Mg2Ni3O6 (C2/m, monoclinic) / HSE06 / cell volume (22 atoms): 211.6 Å³
PbRhPAs (P3m1, trigonal) / r2SCAN / cell volume (Z = 1): 97.05 Å³
Li7CuSi2 (Pnma, orthorhombic) / r2SCAN / unit-cell volume: 599.2 Å³ / number of formula units Z: 4
LaNiC2 (Amm2, orthorhombic) / r2SCAN / cell volume V: 111.3 Å³ / number of formula units Z: 2 / volume per atom: 13.91 Å³
YGaF6 (Fm-3m) / HSE06 / volume of the conventional unit cell: 536.5 Å³ / number of atoms in the cell: 32
Mg5Pd2Pt4Tl (P4/mmm, tetragonal) / PBEsol / conventional cell volume (Z = 1): 190.1 Å³
2H-GaAs / PET-OMat-S (machine-learned potential) / cell volume (Z = 2): 95.25 Å³
PbMnCl6 (Pmma) / rVV10 / conventional cell volume: 427.1 Å³ / number of formula units Z: 2 / volume per atom: 26.69 Å³
Cd16ZnBe7O24 (Pm) / r2SCANh / unit cell volume (48 atoms): 589.0 Å³
Y6C3I2 (C2/m) / r2SCAN / volume of the unit cell: 524.3 Å³ / number of formula units Z: 2
ordered PtGe0.5Sn0.5 (Fdd2, orthorhombic) / r2SCAN / cell volume V (64 atoms): 1190 Å³
HfZr2C3 (P3m1, trigonal) / WC / conventional cell volume: 95.82 Å³ / number of atoms in the cell: 6 / volume per atom: 15.97 Å³
K2Pb2(SO4)3 (I213, cubic) / r2SCAN / volume of the unit cell (76 atoms): 1220 Å³ / volume per atom: 16.05 Å³
SrZnSn (P63/mmc) / r2SCAN / cell volume V (6 atoms): 169.3 Å³
ordered HgS0.25Se0.25Te0.5 (Pm, monoclinic) / PBEsol / unit cell volume: 247.0 Å³ / number of atoms in the cell: 8
Mg2Hg2SSe3 (R3m, rhombohedral) / r2SCAN / unit-cell volume (hexagonal axes): 647.2 Å³ / number of formula units Z: 3
BaSrSnS4 (Ama2, orthorhombic) / BEEF-vdW / volume of the conventional unit cell: 836.8 Å³ / number of atoms in the cell: 28
Sc6Ge (Pbcm) / r2SCAN / unit cell volume: 669.5 Å³ / number of atoms in the cell: 28
Rb3TaS4 (Pnma, orthorhombic) / r2SCAN+rVV10 / cell volume: 1009 Å³ / number of formula units Z: 4
SrCo2Rh3 (P6/mmm, hexagonal) / r2SCAN / unit cell volume (Z = 1): 101.0 Å³ / volume per atom: 16.83 Å³
In2GaAlO6 (P-6m2, hexagonal) / MACE-MPA-0 (machine-learned potential) / unit cell volume: 116.3 Å³ / number of formula units Z: 1 / volume per atom: 11.63 Å³
MoTcSb (F-43m, cubic) / r2SCAN / unit-cell volume (12 atoms): 229.2 Å³
α-MoTe2 / rVV10 / volume of the conventional unit cell: 159.4 Å³ / number of atoms in the cell: 6 / volume per atom: 26.57 Å³
Sr2RhO4 (Cmce, orthorhombic) / r2SCAN / unit cell volume: 383.3 Å³ / number of atoms in the cell: 28